We ran DFT (r2SCAN) on FeNiMn2O6 [R3] (remark: not the ground state) and found that its density is 5.558 g/cm³, its mean distance to the nearest neighbour is 1.926 Å, its lattice constant a is 4.944 Å, its lattice constant c is 13.56 Å and its mean distance from the Mn site to its 6 nearest neighbours is 1.919 Å.
When CaAgBiF6 [P42nm] is calculated with DFT (r2SCAN), the density is 5.03 g/cm³.
We ran r2SCAN+rVV10 on a-Hf0.52La0.48O1.76 (remark: a learned potential made the glass) and found that its density is 7.703 g/cm³, its Young's modulus is 98.733 GPa, its mean coordination of the cations is 6.527, its mean bond length is 2.307 Å and its formation energy is -3.755 eV/atom.
We ran DFT (r2SCAN) on Co0.77Ta0.14P0.09 metallic glass (remark: a learned potential made the glass) and found that its density is 10.380 g/cm³, its mean coordination is 12.49, its mean bond length is 2.566 Å and its formation energy is -0.046 eV/atom.
When MnFe4 [Fmmm] is calculated with DFT (r2SCAN), the density is 7.64 g/cm³.
We ran DFT (r2SCAN) on CsCd4Bi3 [P4/mmm] and found that its density is 7.306 g/cm³, its mean distance to the nearest neighbour is 3.120 Å, its lattice constant a is 4.846 Å, its lattice constant c is 11.70 Å and its mean distance from the Cd site to its 9 nearest neighbours is 3.299 Å.
We ran r2SCAN+rVV10 on NaSmW2O8 [I-4] and found that its density is 7.21 g/cm³ and its energy above competing phases is -38 meV/atom.
We ran a learned potential on amorphous silicon lanthanum aluminum oxynitride (Si0.51La0.41Al0.08O1.528N0.151) and found that its density is 4.290 g/cm³, its number density is 69.219 atoms/nm³ and its mean coordination of the cations is 5.345.